Simulation summary

orthorhombic BaTiO$_{3}$, $\mathrm{Ti_{i}}$, Δμ at the growth limit of lowest defect ΔH$_{f}$ | r²SCAN with HSE06 band edges (remark: further charges may be stable; By its imaginary polar vibration the perfect crystal would distort at 0 K, and these numbers are for the undistorted form) | formation energy E$_{f}$ of the defect with charge +4 for a Fermi level at the top of the valence band -7.87 eV | formation energy E$_{f}$ of the defect with charge +3 for a Fermi level at the top of the valence band -5.51 eV
LaBiCu$_{2}$O$_{2}$Se$_{2}$ [P4mm, tetragonal], $\mathrm{Va_{Bi}}$, Δμ at the growth limit of lowest defect ΔH$_{f}$ | r²SCAN with HSE06 band edges | formation energy E$_{f}$ of the defect with charge 0 for a Fermi level at the top of the valence band 2.66 eV | formation energy E$_{f}$ of the defect with charge -1 for a Fermi level at the top of the valence band 2.67 eV | formation energy E$_{f}$ of the defect with charge -2 for a Fermi level at the top of the valence band 2.71 eV | formation energy E$_{f}$ of the defect with charge -3 for a Fermi level at the top of the valence band 2.80 eV